Task: estimate the r2SCAN+rVV10 result for 121Sb Mössbauer spectroscopy of Y₂GaSb (Cmcm).
Answer: Sb IS vs. InSb 1.41 mm/s, quadrupole coupling eQV_zz at the Sb site 0.76 mm/s, Vzz at the Sb nucleus -1.74 ×10²¹ V/m² and (Vxx − Vyy)/Vzz at the Sb site 0.28

Task: estimate the r2SCAN meta-GGA result for 121Sb Mössbauer spectroscopy of Sc₇Sb₂Te₂ (Imm2).
Answer: Sb IS vs. InSb 1.91 mm/s, quadrupole coupling eQV_zz at the Sb site 4.22 mm/s, Vzz at the Sb nucleus -9.62 ×10²¹ V/m² and (Vxx − Vyy)/Vzz at the Sb site 0.86